formula  symmetry  functional  remark  result
K₂ZrO₂(O₂)  P-1  r2SCAN  -  total magnetic moment 0.00 μB per formula unit
Y₂H₅Cl  R3m  r2SCAN+D4  -  total spin moment 0.00 μB per formula unit
Na₃Li₅F₈  F222  r2SCAN  -  total spin moment 0.00 μB per formula unit
NdTeF  P4/nmm  r2SCAN  4f moments left out  total spin moment per formula unit 0.00 μB
CeB4O6(OH)2Cl  Cc  r2SCAN+U  -  net moment per formula unit 1.00 μB
V₂Fe₆Co  I4/mmm  r2SCAN  -  net magnetic moment 13.71 μB per formula unit
LiFeGeO₄  P6₂22  r2SCAN  another spin order may be lower  total magnetization 1.67 μB per formula unit
SmMo₆S₈  R-3  r2SCAN  4f moments left out  magnetic moment per formula unit 0.00 μB
CrCu₃Se₄  P-43m  HSE06  -  total spin moment 1.00 μB per formula unit
MgCu₂Al  Fm-3m  PBE  -  magnetic moment 0.00 μB per formula unit
CsRb₂CrF₇  P4/mbm  PBE+U  another spin order may be lower  magnetic moment per formula unit 2.00 μB
Mn₂H  P-3m1  PBE  -  magnetic moment 0.00 μB/formula unit